DFT results

Calculations on Lu₆MoSb₂ in P6̄2m, #189 with r2SCAN+rVV10 yield a formation energy of -0.60 eV per atom.